orthorhombic Nd3 O7 Ta1 (C222$_1$, orthorhombic) by r2SCAN meta-GGA => m*$_h$,a 1.1 m_0, b-axis hole mass m$_h$,b 3.6 m_0, effective mass of holes in the c direction 4.7 m_0
Cs2Au2SnS4 (Fddd), holes by HSE06 + spin-orbit coupling => maximum power factor divided by relaxation time at room temperature 11 ×10¹⁰ W/(m K² s), maximum power factor divided by relaxation time at 600 K 18 ×10¹⁰ W/(m K² s), maximum power factor divided by relaxation time at 900 K 19 ×10¹⁰ W/(m K² s)
Mg3Mn4S8 (C2/m) by r2SCAN meta-GGA (remark: has imaginary modes; without LO-TO splitting) => highest Γ-point phonon frequency 332 cm-1
monoclinic Hf1 O6 Ti2 (C2/m, monoclinic) by r2SCAN meta-GGA => calculated smallest direct gap 3.64 eV, calculated energy gap including spin-orbit interaction 3.45 eV
tetragonal Fe3 Mn1 (I4/mmm, tetragonal) by r2SCAN meta-GGA => R(450 nm) 45 %, R(550 nm) 46 %, R(633 nm) 47 %, R(650 nm) 48 %
orthorhombic Co1 Ir1 Pt1 Ti1 (Pmmm, orthorhombic) by r2SCAN meta-GGA => CIELAB lightness 82, colour parameter a* 1, yellowness (b*) -3, chroma (C*$_{ab}$) 3
orthorhombic Bi1 Cl4 Nd3 O4 (Pmm2, orthorhombic), temperature: 300, mass of: Bi, mass: 90.0 by Boltzmann equation in r2SCAN, with Bi's mass set to 90 => off-diagonal share of the phonon thermal conductivity at room temperature from r2SCAN Boltzmann transport with one atomic species assigned a different mass 6.10 %, 4-phonon to total scattering rate ratio τ$_{4ph}$⁻¹/τ$_{tot}$⁻¹ for heat-carrying modes with one element's mass rescaled (phonon BTE, r2SCAN, 300 K) 7.0 %, mean free path above which phonons carry half of the heat at room temperature (Boltzmann transport equation, r²SCAN, altered mass for one element) 15.8 nm, a-axis lattice thermal conductivity κ$_{lat}$ at room temperature with mass substitution on one element (r2SCAN, phonon BTE) 6.23 W/m-K, b-direction κ$_{ph}$ at room temperature from the Peierls–Boltzmann equation at the r²SCAN level, with one element assigned a different atomic mass 5.03 W/m-K, c-axis lattice thermal conductivity at room temperature from the Boltzmann transport equation in r2SCAN with the atomic mass of one element altered 1.35 W/m-K
trigonal Ba6 O1 Rh1 (P$\bar{3}$1m, trigonal) by r2SCAN+rVV10 => Ba–O nearest-neighbor distance 2.80 angstrom, Ba–Rh nearest-neighbor distance 2.96 angstrom
tetragonal Ca2 Ge3 Pt4 Ta1 (P$\bar{4}$m2, tetragonal) by r2SCAN meta-GGA => Ca 3d PDOS at E$_F$ (states/eV/Ca atom) 0.38, Ta 5d PDOS at E$_F$ (states/eV/Ta atom) 1.28, Pt 5d PDOS at E$_F$ (states/eV/Pt atom) 0.47, Ge 4s PDOS at E$_F$ (states/eV/Ge atom) 0.039, Ge 4p PDOS at E$_F$ (states/eV/Ge atom) 0.50
alumina covered by MnRh by r2SCAN meta-GGA (remark: a learned potential made the glass) => vacuum WF of the gate electrode with the dielectric removed 4.52 eV, unrelaxed W$_{ad}$ 1.48 J/m2
orthorhombic Ge1 Ho1 Pt1 (Pnma, orthorhombic) by r2SCAN meta-GGA => Ho 5d PDOS at E$_F$ (states/eV/Ho atom) 0.46, Pt 5d PDOS at E$_F$ (states/eV/Pt atom) 0.23, Ge 4s PDOS at E$_F$ (states/eV/Ge atom) 0.025, Ge 4p PDOS at E$_F$ (states/eV/Ge atom) 0.35
cubic Ge1 Mg1 Zn1 (F$\bar{4}$3m, cubic) by DFT (PBEsol) => Debye temperature Θ$_D$ from the average sound velocity 291.6 K
triclinic C$_{22}$H$_{14}$N$_2$ (P$\bar{1}$, triclinic) by r2SCAN+rVV10 => average Bader charge of C 0.05 e, average Bader charge of N -1.29 e
monoclinic Fe1 Li4 O12 Po3 (P2, monoclinic) by r2SCAN meta-GGA => atomic volume 11.9 Å³/atom
rhombohedral Se3 Te1 Zn4 (R3m, rhombohedral) by r2SCAN+rVV10 with HSE06 band edges (remark: only lower bounds) => p-type limit of E$_F$ − E$_V$ -0.87 eV, n-type Fermi-level limit below the conduction band edge -0.10 eV
Y5Ir19Si12 (P-62m), 193Ir Mössbauer spectrum by r2SCAN meta-GGA => mean IS (vs. metallic Ir) -0.22 mm/s
monoclinic Ca1 F6 Nb1 (C2/m, monoclinic) by r2SCAN and HSE06 => static dielectric constant ε$_0$ 5.3
β-gallium oxide (C2/m, monoclinic), Sn substituting for Ga paired with Ca substituting for Ga by r2SCAN meta-GGA => (+/0) level relative to the valence band maximum -0.09 eV
hexagonal In2 La1 Pd4 Sr1 (P$\bar{6}$m2, hexagonal) by r2SCAN meta-GGA => energy below which phonons contribute half of the electrical resistivity at 77 K 8.3 meV
monoclinic Mo3 Nb2 W6 (C2/m, monoclinic) by DFT (PBEsol) => lowest q = 0 optical phonon frequency ν$_{opt}$ (minus sign if imaginary) 65.25 cm-1
tetragonal Cu1 F4 N1 O1 (I4cm, tetragonal) by r2SCAN+U+rVV10 => magnetic moment per atom 0.00 μB per atom
Cu2GeO3 (Cc) by r2SCAN meta-GGA (remark: signs depend on the cell's orientation) => piezoelectric stress constant (e$_{11}$) 0.60 C/m2, piezoelectric stress constant (e$_{12}$) 0.30 C/m2, piezoelectric stress constant (e$_{13}$) 0.33 C/m2, piezoelectric stress constant (e$_{15}$) -0.17 C/m2, piezoelectric stress constant (e$_{24}$) -0.41 C/m2, piezoelectric stress constant (e$_{26}$) 0.01 C/m2
monoclinic K1 Ru1 Ta2 Te3 (Pm, monoclinic) by vdW-DF3-opt2 => formation energy -0.46 eV/atom
cubic boron nitride (F$\bar{4}$3m, cubic), B-site vacancy by HSE06 hybrid DFT (remark: v_B(-3) may not be converged) => (2−/3−) level relative to the valence band maximum 3.51 eV, (2−/3−) level's depth below the conduction band minimum 2.29 eV
La2TiIr3Ge4 (P-4m2) by r2SCAN meta-GGA => average Bader charge of La 1.60 e, average Bader charge of Ti 1.31 e, average Bader charge of Ir -1.33 e, average Bader charge of Ge -0.13 e
monoclinic Fe5 O13 P3 (P2$_1$/m, monoclinic) by r2SCAN+U shifted to the HSE06 gap => static index of refraction (electronic only) 1.81, high-frequency dielectric constant ε$_∞$ 3.26, n(589 nm) 1.85, long-wavelength Δn 0.067, birefringence Δn at 589 nm 0.106, E$_{onset}$ (direct absorption, α = 1/μm) 1.82 eV
orthorhombic Ag1 Cu2 P1 S4 (Pmn2$_1$, orthorhombic), Au substituting for P, 1 of 4 replaced by r2SCAN+rVV10 => energy of substitution 2.94 eV
aluminum(100) on top of zinc silicon nitride (010) by r2SCAN+rVV10 (remark: this method failed a lab check: work of separation) => ideal work of separation (W$_{sep}$) 1.85 J/m2
tetragonal Cu2 Ga1 In1 Te4 (I$\bar{4}$2m, tetragonal), T = 300 K by r2SCAN+rVV10 => median free path of the heat carriers 150 nm, v$_{median}$ of heat-carrying phonons 1.9 km/s, median τ$_{ph}$ (heat carriers) 81 ps
Nd4N2Te3 (Pnma) by r2SCAN+rVV10 => m*$_h$,a 0.23 m_0, effective mass of holes in the c direction 2.2 m_0, b-axis hole mass m$_h$,b 3.1 m_0
orthorhombic potassium cyanide (Pmmn, orthorhombic) by DFT (PBEsol) => lowest q = 0 optical phonon frequency ν$_{opt}$ (minus sign if imaginary) 54.47 cm-1
monoclinic La3 O6 Sc2 Y1 (C2/m, monoclinic), under uniaxial strain of +1% in the [001] direction by DFT (PBEsol) => calculated E$_{gap}$ 0.00 eV